Within r2SCAN with HSE06 band edges, Sr2Zn2As3 [C2/m, monoclinic] is found to have a p-type doping limit above the VBM of -0.65 eV and an E_C − E_F at the n-type dopability limit of 0.08 eV.
Within r2SCAN with HSE06 band edges, Mg4ZnO5 [C2/m] (remark: only lower bounds) is found to have a p-type doping limit above the VBM of 0.33 eV and an E_C − E_F at the n-type dopability limit of 1.29 eV.
spinel Y2MgSe4 was studied in r2SCAN+rVV10 with HSE06 band edges, where its p-type doping limit above the VBM equals 0.29 eV and its E_C − E_F at the n-type dopability limit equals -0.63 eV.
C32H22F10N2O6 [P-1, triclinic] was studied in r2SCAN+rVV10 with HSE06 band edges, where its p-type doping limit above the VBM equals 0.95 eV and its E_C − E_F at the n-type dopability limit equals 1.11 eV.
Within r2SCAN with HSE06 band edges, Sc6WO12 [R-3, rhombohedral] (remark: only lower bounds) is found to have a p-type doping limit above the VBM of 1.87 eV and an E_C − E_F at the n-type dopability limit of 0.69 eV.
Cs5Nb2S4Cl9 [Immm, orthorhombic] was studied in r2SCAN+rVV10 with HSE06 band edges (remark: only lower bounds), where its p-type doping limit above the VBM equals -0.51 eV and its E_C − E_F at the n-type dopability limit equals 1.22 eV.
Sr2TbAlSe5 [Cmc21, orthorhombic] was studied in r2SCAN+rVV10 with HSE06 band edges, where its p-type doping limit above the VBM equals 0.56 eV and its E_C − E_F at the n-type dopability limit equals -0.10 eV.
rocksalt CaSe was studied in r2SCAN+rVV10 with HSE06 band edges, where its p-type doping limit above the VBM equals -0.66 eV and its E_C − E_F at the n-type dopability limit equals -1.30 eV.
Within r2SCAN with HSE06 band edges, half-Heusler ScNiBi [F-43m, cubic] is found to have a p-type doping limit above the VBM of -1.25 eV and an E_C − E_F at the n-type dopability limit of -0.59 eV.
CuAu-ordered InGaP2 [P-4m2, tetragonal] was studied in r2SCAN with HSE06 band edges, where its p-type doping limit above the VBM equals -0.48 eV and its E_C − E_F at the n-type dopability limit equals -0.39 eV.
inverse spinel Mg2SnO4 [Imma, orthorhombic] was studied in r2SCAN with HSE06 band edges, where its p-type doping limit above the VBM equals 1.79 eV and its E_C − E_F at the n-type dopability limit equals -0.02 eV.